Simulation summary

Crystal, Method, Remark, n(633 nm)
amorphous In16.5Zn16.5Al10.4O56.7, r2SCAN with HSE06's shift, a learned potential made the glass, 1.972